First-principles data

Crystal; Space group; Case; Method; Remark; Result
hexagonal LaZn3P3; P63/mmc, hexagonal; -; r2SCAN shifted to the HSE06 gap; -; "calculated onset above band gap 1.23 eV; onset of direct absorption at 10 per μm 2.12 eV; direct absorption at 589 nm 9.4 per μm; efficiency of an ideal solar cell 0.5 μm thick by direct absorption 5.7 %"
BaCaHgF6; Imm2; -; r2SCAN meta-GGA; -; "density 5.780 g/cm³; mean distance to the nearest neighbour 2.407 Å; lattice constant a 4.076 Å; lattice constant b 5.791 Å; lattice constant c 11.98 Å; mean distance from the Ba site to its 8 nearest neighbours 2.612 Å"
orthorhombic La4O4Se3; Amm2, orthorhombic; -; r2SCAN + SOC; -; "undoped Seebeck coefficient (a, 900 K) -304 μV/K; undoped Seebeck coefficient (b, 900 K) 147 μV/K; undoped Seebeck coefficient (c, 900 K) -457 μV/K"
In2O3; Ia-3; Sb migration by the interstitial mechanism, bixbyite, charge +5; HSE06 hybrid DFT; In r2SCAN a form with the displaced host atom further from the guest, or the host further rearranged, lies up to 1.4 eV below the lowest compact form; migration barrier (in all three dimensions) 1.61 eV